Calculated properties

At the DFT-r2SCAN level, the (11-20) surface plane of hexagonal CaLaPt4In2 [#187] (film thickness 11.5 Å) shows a surface energy σ of 1.07 J/m².
At the DFT-r2SCAN level, the (001) surface of RbAsOF2 [P212121] shows a surface energy σ of 0.33 J/m².
According to DFT-r2SCAN, the (001) surface plane of tetragonal LiMg6GaO8 [#123] (remark: may be polar) has a surface energy σ of 1.81 J/m².
According to r²SCAN+rVV10, the (0001) surface of RbGdSe2 [R-3m] (ending in half a plane of Rb over Se) has a surface energy σ of 0.57 J/m².
At the r²SCAN+rVV10 level, the (001) surface plane of monoclinic Sn2OF5 [#12] shows a surface energy σ of 0.39 J/m².
At the optB88-vdW level, the (010) surface of Ag2Nb3Se6Te [Amm2] (15.2 Å film) (remark: doubtful: it includes the strain energy of another functional's geometry) shows a surface energy σ of 0.91 J/m².
According to DFT-r2SCAN, the (011) surface plane of triclinic ScTi(BO3)2 [#2] has a surface energy σ of 1.03 J/m².
At the r²SCAN+rVV10 level, the (01-13) surface plane of trigonal Be2HgP2 [#164] shows a surface energy σ of 0.48 J/m².
According to DFT-r2SCAN, the (100) surface plane of cubic ordered Hf0.5Zr0.5Ru [#225] has a surface energy σ of 2.54 J/m².
At the rigid-ion Morse (force field) level, the (010) surface plane of monoclinic Al2Si2O7 [#12] (film thickness 12.2 Å) shows a surface energy σ of 2.39 J/m².
At the DFT-r2SCAN level, the (100) surface plane of trirutile-type magnesium tantalate (terminated by 3 O, with MgTa2 beneath) shows a surface energy σ of 1.29 J/m².
At the DFT-r2SCAN level, the (100) surface plane of monoclinic Ba2YCu5S6 [#12] (Ba-terminated, with S beneath) shows a surface energy σ of 0.76 J/m².